{"formula": "PdCuO2", "sg": "R-3m", "xc": "DFT-PBEsol", "unit cell volume (hexagonal axes) [Å³]": 131.3, "number of formula units Z": 3}
{"formula": "rhombohedral La2GeCl2", "sg": "#166", "xc": "PET-MAD-S 1.6+D3(BJ) (machine-learned potential)", "unit cell volume (hexagonal axes) [Å³]": 448.8, "number of atoms in the cell": 15, "volume per atom [Å³]": 29.92}
{"formula": "monoclinic ZrU2Rb2Se6", "sg": "#12", "xc": "r²SCAN+rVV10", "unit cell volume (Z = 2) [Å³]": 709.9, "volume per atom [Å³]": 32.27}
{"formula": "cubic V2Co", "sg": "#225", "xc": "MACE-MPA-0 (machine-learned potential)", "unit cell volume [Å³]": 169.9, "number of formula units Z": 4}